DFT results

Calculations on Ca2Si3 (Cmcm) with r2SCAN yield a real part ε_1 of the complex permittivity for 633 nm light of -1.6 and an optical dielectric constant (imaginary part, 633 nm) of 5.5.
Calculations on Cr4MoSc (F-43m) with r2SCAN yield an intensity reflection coefficient at 450 nm of 64 %, an intensity reflection coefficient at 550 nm of 67 %, an intensity reflection coefficient at 633 nm of 68 % and an intensity reflection coefficient at 650 nm of 68 %.
Calculations on As4BeGe2Zn (I-42m) with HSE06 (remark: k-mesh untested) yield a lattice thermal conductivity along the a axis at 300 K from the Boltzmann transport equation with HSE06 of 32.46 W/mK, a b-axis lattice thermal conductivity at 300 K (HSE06, phonon BTE) of 32.46 W/mK, a c-axis κ_l at T = 300 K obtained by solving the BTE at the HSE06 level of 24.62 W/mK, a Tr(κ_L)/3 of the isotope-pure crystal at 300 K from the phonon Boltzmann equation with HSE06 of 31.44 W/mK and a BTE-calculated κ_latt in the direction of easiest heat flow at 300 K (DFT-HSE06) of 32.46 W/mK.
Calculations on interstitial Ge in CaGe2O5 (P-1) (in the growth environment that most promotes this defect) with r2SCAN with HSE06 band edges (remark: further charges may be stable) yield a midgap formation energy of 3.27 eV.
Calculations on F3Mo (01-12) (R-3c) with r2SCAN+U yield a surface formation energy of 0.8 J/m².
With r2SCAN, we obtain for C2GeSTa4 (P-6m2) an EFG V_zz (Ge) of -10.5 ×10²¹ V/m², an asymmetry parameter η of the Ge EFG tensor of 0.00, a magnitude of the Ge quadrupole coupling constant of 49.9 MHz, a highest Ge NQR frequency of 8.31 MHz, an EFG V_zz (C) of 0.22 ×10²¹ V/m² and an asymmetry parameter η of the C EFG tensor of 0.00.
With r2SCAN+rVV10, we obtain for GaInTe4Zn (I-4) a conduction-band effective mass of 0.32 m₀.
Calculations on ordered Hg0.5Cd0.5S (I-42d) with r2SCAN+rVV10 yield a square root of the c-axis mean-square displacement (MSD) of Hg at 298 K of 0.182 Å, a √⟨u_⊥c²⟩ of Hg at 298 K of 0.188 Å, a square root of the c-axis mean-square displacement (MSD) of Cd at 298 K of 0.146 Å, a √⟨u_⊥c²⟩ of Cd at 298 K of 0.147 Å, a square root of the c-axis mean-square displacement (MSD) of S at 298 K of 0.134 Å and a √⟨u_⊥c²⟩ of S at 298 K of 0.134 Å.